Calculations on ordered Ga0.25Al0.75P0.75As0.25 (Pm) with GFN1-xTB (tight binding) yield a volume of the conventional unit cell (8 atoms) of 173.6 Å³.
Calculations on antifluorite Mg2Ge (Fm-3m) with OFR2 yield a volume of the conventional unit cell of 252.1 Å³ and a number of formula units Z of 4.
Calculations on B20 RuGe with MS1 yield a volume of the conventional unit cell of 112.6 Å³ and a number of formula units Z of 4.
With r2SCAN, we obtain for CuHf4S8 (F-43m) a volume of the conventional unit cell (Z = 4) of 1100 Å³.
Calculations on TiV2Au (F-43m) with vdW-DF-cx yield a volume of the conventional unit cell (Z = 4) of 234.5 Å³.
Calculations on PbSiAs2 (R3m) with LDA yield a volume of the conventional unit cell (hexagonal axes, 12 atoms) of 333.4 Å³.
Calculations on Y2Sc2Se3S (Pm) with HISS yield a volume of the conventional unit cell of 170.1 Å³ and a number of formula units Z of 1.
With HSE06, we obtain for Au2GaPb2 (Cmc21) a volume of the conventional unit cell of 516.7 Å³ and a number of formula units Z of 4.
With PET-OMAD-S (machine-learned potential), we obtain for BaF2 (P4/nmm) a volume of the conventional unit cell of 106.7 Å³ and a number of atoms in the cell of 6.
With mBEEF, we obtain for ordered Ba0.5Sr0.5PbO3 (Imm2) a volume of the conventional unit cell (20 atoms) of 310.8 Å³.
Calculations on Li4Mn2Ti3V3O16 (P1) with r2SCAN+U yield a volume of the conventional unit cell of 293.7 Å³ and a number of formula units Z of 1.
With PBE0, we obtain for RbYRuH6 (F-43m) a volume of the conventional unit cell of 412.6 Å³ and a number of atoms in the cell of 36.